Simulation summary

1. SrB$_4$O$_6$F$_2$ (space group P-1, triclinic): diffusion Monte Carlo on cohesion (with LDA's fixed nodes) DMC cohesive energy 6.39 eV atom⁻¹
2. Sr2NbMoO6 (space group Fm-3m): r2SCAN+U mean atoms-in-molecules (AIM) basin volume for Sr 16.7 Å^3, mean atoms-in-molecules (AIM) basin volume for Nb 8.7 Å^3, mean atoms-in-molecules (AIM) basin volume for Mo 11.3 Å^3, mean atoms-in-molecules (AIM) basin volume for O 13.2 Å^3
3. AuSnBi (space group F-43m): PET-OMAD-S (machine-learned potential) formation energy from the elements -0.07 eV atom⁻¹
4. AgBiSCl2 (space group Cmcm), self-trapped electron: r2SCAN meta-GGA (remark: no self-trapped carrier was found) stabilisation energy of the self-trapped state 0.00 eV
5. KBC9N3F5 (space group P21/c): r2SCAN meta-GGA electron DOS effective mass 1.4 m₀, effective conduction band density of states (300 K) 4.2e+19 cm⁻³, energy offset of the second conduction band from the first 0.07 eV, valence band DOS mass 18 m₀, N$_v$ at 300 K 1.9e+21 cm⁻³, splitting of the top two valence bands 0.00 eV
6. Nb$_5$Ga$_2$Al (space group I4/mcm, tetragonal): r2SCAN meta-GGA wavelength of the reflectance dip 470 nm, dip reflectivity R$_{dip}$ 48 %
7. Sr$_2$Ca$_2$Mg$_2$P$_2$BiSb (space group Cm, monoclinic): r2SCAN meta-GGA volume 29.0 Å^3/atom
8. SiTeI (space group C2/m, monoclinic): r2SCAN+rVV10 formation energy from the elements -0.20 eV atom⁻¹
9. CdBe$_4$Te$_5$ (space group I-4m2, tetragonal), interstitial hydrogen atom: the study of a defect (r2SCAN+rVV10, against HSE06's band edges) defect formation energy E$_f$ (E$_F$ at midgap, most favorable chemical potentials) 1.53 eV
10. cubic perovskite SrSnO$_3$, holes in the valence band: r2SCAN with spin–orbit coupling maximum S²σ/τ at 300 K 31 ×10¹⁰ W/(m K² s), maximum S²σ/τ at 600 K 61 ×10¹⁰ W/(m K² s), maximum S²σ/τ at 900 K 81 ×10¹⁰ W/(m K² s)
11. Co$_{11}$Pt$_4$Ge (space group I4/mmm, tetragonal): r2SCAN meta-GGA crystal density 12.64 g/cm^3, formation energy ΔE$_{cp}$ relative to the most competing phases 58 meV atom⁻¹, cohesive energy of the solid 5.00 eV atom⁻¹, DOS(E$_F$) 0.71 per eV per atom
12. Hg₄TeSeS₂ (space group I4̄2m): r2SCAN with spin–orbit coupling (remark: The undoped crystal's own electrons and holes change the coefficient by 10 μV/K or more up to 10¹⁹ per cm³ at 300 K, up to 10²⁰ at 600 K and up to 10²⁰ at 900 K, and the second set's often at heavier doping and lower temperature too. Those values, of which some even have their sign reversed, hang on the gap, and on giving electrons and holes the same relaxation time. r2SCAN usually makes a gap too narrow) σ/τ at zero doping and T = 300 K 0.76 ×10¹⁸ per Ω m s, σ/τ at zero doping and T = 600 K 2.1 ×10¹⁸ per Ω m s, σ/τ at zero doping and T = 900 K 3.9 ×10¹⁸ per Ω m s
13. Al$_2$Se$_5$ (space group I4/m, tetragonal): DFT (PBEsol) lowest optical phonon frequency at Γ (imaginary shown as negative) 99.19 1/cm, orientationally averaged electronic relative permittivity ε$_r$,∞ 10.25, n$_{avg}$ (long-wavelength limit, mean over directions) 3.202, extraordinary minus ordinary refractive index -0.807
14. Ru$_5$RhAl$_6$ (space group Cmmm, orthorhombic): r2SCAN meta-GGA incompressibility 221 GPa
15. C$_{18}$H$_{10}$N$_2$SSe (space group Pmn2$_1$, orthorhombic): r2SCAN with spin–orbit coupling energy separation of the spin-split valence bands 0.00 meV, conduction-band spin splitting Δ$_c$ 0.00 meV
16. SrRu$_3$O$_9$ (space group P-3m1, trigonal): r2SCAN meta-GGA crystal density 4.79 g/cm^3, formation energy ΔE$_{cp}$ relative to the most competing phases 68 meV atom⁻¹, cohesive energy of the solid 4.92 eV atom⁻¹, DOS(E$_F$) 0.39 per eV per atom
17. CsMg$_3$CdAs$_3$ (space group Pmm2, orthorhombic), neutral cesium vacancy, 32-atom cell, from the pure elements: r2SCAN meta-GGA energy of formation 3.24 eV
18. h-TiAl$_2$, +0.75% biaxial strain in the (100) plane: vdW-DF2 D(E) averaged from about 0.2 eV below to about 0.2 eV above E$_F$ 0.468 states/eV per atom, E(ε) − E(0) 1.159 meV atom⁻¹, half-trace of the in-plane stress tensor (compression negative) 1.443 GPa
19. Lu$_2$NbVO$_8$ (space group I-4m2, tetragonal): AK13 calculated VBM–CBM gap 3.88 eV
20. alpha-quartz GeO$_2$ (space group P3$_1$21, trigonal): PET-OMat (a learned potential that was trained on PBE), at its own relaxed structure and not DFT's formation energy from the elements -1.61 eV atom⁻¹ [expt.: formation enthalpy = -132.3 kcal/mol (hexagonal, α-quartz type, 298 K)]
21. In$_2$CuMnS$_4$ (space group I-42m, tetragonal), rhenium dopant on a manganese site, 1 in 4: TASK D(E) averaged from about 0.4 eV below to about 0.4 eV above E$_F$ 0.270 states/eV per atom, spin polarization ratio near the Fermi energy -25.42 %, net spin magnetic moment per cell 15.48 μB, maximum local spin moment 4.439 μB
22. ScGa$_2$Al$_2$N$_5$ (space group R3m, rhombohedral), +1% biaxial strain in the (0001) plane: HSE12 calculated minimum direct band gap 4.142 eV, E(ε) − E(0) 3.072 meV atom⁻¹, half-trace of the in-plane stress tensor (compression negative) 4.213 GPa
23. CaAg$_3$Ga (space group I4mm, tetragonal): DFT (PBEsol) incompressibility 71 GPa
24. InPO4·2H2O (space group P21/c), at 300 K: r2SCAN meta-GGA 100 × F$_{cubic}$/F$_{harmonic}$ at classical thermal displacements 16